Ag2Ga2SSe3 (C2, no. 5); r²SCAN+SOC (remark: The undoped crystal's own electrons and holes change the coefficient by 10 μV/K or more up to 10¹⁸ per cm³ at 900 K, and the second set's often at heavier doping and lower temperature too. Those values hang on the gap, and on giving electrons and holes the same relaxation time. r2SCAN usually makes a gap too narrow. HSE06 gives these bands a gap of 1.61 eV); undoped conductivity over relaxation time (600 K) 0.00016 ×10¹⁸ per Ω m s; undoped conductivity over relaxation time (900 K) 0.010 ×10¹⁸ per Ω m s
Cu2NaSb2Y (P-3m1, no. 164); DFT (r2SCAN); interband ε2 (0.5 eV) 1.1; interband ε2 (0.75 eV) 0.38; interband ε2 (1 eV) 3.8; interband ε2 (1.25 eV) 6.9; interband ε2 (1.5 eV) 10; interband ε2 (2 eV) 17
AlEr2 (Pnma, no. 62), (010)-oriented surface; DFT (r2SCAN); work function 3.65 eV
Mg2RuY3 (Cmmm, no. 65), 99Ru Mössbauer spectrum; DFT (r2SCAN); isomer shift against Ru metal (Ru) 0.00 mm/s; quadrupole coupling (Ru) -0.13 mm/s; field gradient Vzz (Ru) -1.70 ×10²¹ V/m²; field gradient's asymmetry (Ru) 0.80
MgHgS2 (I-42d); DFT (r2SCAN); largest shear thickness coupling k2 6.0 %; largest clamped film e31f 0.46 C/m²; largest harvesting figure 1.9 GPa
C2H2N6 (P2_1/c, no. 14); r²SCAN+rVV10 shifted to the HSE06 gap; onset of direct absorption at 1 per μm 4.57 eV; computed onset above band gap 0.11 eV; onset of direct absorption at 10 per μm 4.66 eV; direct absorption at 589 nm 0.00 per μm; efficiency of an ideal solar cell 0.5 μm thick by direct absorption 0.0 %
Al8Ni4Zr (I4/mmm, no. 139); DFT (r2SCAN); colour CIELAB (L*) 76; colour CIELAB (a*) 2; colour CIELAB (b*) 3; colour CIELAB (C*) 4
Cr3F12MgTl2 (R-3m, no. 166); hybrid DFT (HSE06); computed band gap 0.00 eV
KO2RbTl2 (Cm, no. 8), -2.4% biaxial strain in the (010) plane; DFT (r2SCAN); volume 23.9 Å³/atom
MnS2Sn (Pmn2_1, no. 31); r²SCAN+rVV10; largest atomic moment 4.13 μB; magnetisation 0.00 T; lead of parallel spins over the best other order -189 meV per magnetic atom
LiAgThSe3 (Cmcm); r²SCAN+rVV10 shifted to the HSE06 gap; refractive index at 589 nm (along a) 2.96; refractive index at 589 nm (along b) 2.82; refractive index at 589 nm (along c) 2.88
PuTc2Ge2C (P4/mmm); DFT (r2SCAN); net moment 0.91 μB/atom
Br6Cs3U (P2_1/c, no. 14); r²SCAN+U; net moment 0.30 μB/atom
Si3Sn (P-4m2, no. 115); DFT (r2SCAN); lowest optical phonon at the zone centre (negative if imaginary) 107.9 cm⁻¹
Nb2Ru3Ge2 (R3m), (01-15) surface, ending in Ge over Ru and Nb, from the bulk band edges; hybrid DFT (HSE06); surface ionization energy 4.66 eV
O6Ru2Sr (P6_3/mcm, no. 193); r²SCAN and HSE06; highest polar longitudinal frequency 711 cm-1
CaP3 (C2/m, no. 12); DFT (r2SCAN); density of states within about 0.2 eV of the Fermi level 0.032 states/eV per atom
CsFeO8S2 (P-3, no. 147); r²SCAN+U; mean phonon frequency (Cs) 59 cm-1; mean phonon frequency (Fe) 241 cm-1; mean phonon frequency (S) 682 cm-1; mean phonon frequency (O) 506 cm-1
LaV0.125Ti0.875O3 (P2_1/c, no. 14), statistically disordered mixed crystal; r²SCAN+U; energy of formation -3.54 eV/atom
AlCuS4Zn2 (Pmn2_1, no. 31), substitutional Ni impurity at the Cu site; the study of a defect (r²SCAN, against HSE06's band edges); defect's formation energy in mid-gap, under the growth that favours it 0.50 eV
AlPSeZn (R3m, no. 160); derived from AMSET without the carriers' screening of phonons (r²SCAN's bands fitted to HSE06's, with spin-orbit coupling), and from the phonons' Boltzmann equation (r²SCAN+rVV10); peak figure of merit with holes at 900 K for the lattice scaled from 300 K 0.288
CsHg2Te4Tl (I222, no. 23); TM; hole mass (harmonic mean over directions) 0.569 m_e
SnBiSe3 (R-3); rVV10; lowest optical phonon at the zone centre (negative if imaginary) 28.10 cm⁻¹
alpha-O2Te (P4_12_12, no. 92), +2.4% uniaxial strain along [100]; HSE12s+SOC; computed band gap 4.16 eV; vs measured: unstrained O2Te (α, P41212): optical gap 3.75 eV